Within HSE06, a (11-20)-cut slab of MgYPt4Al2 (thickness ≈ 9 Å, indices referred to the ordered cell, Cd substituted for the outermost Mg) is found to have a theoretical band-gap energy of 0.0 eV. Within r²SCAN+rVV10, AgBiGeTe3 [P2_1/m] is found to have a Fermi-level DOS projected onto Te 5p orbitals (per eV per Te atom) of 0.065.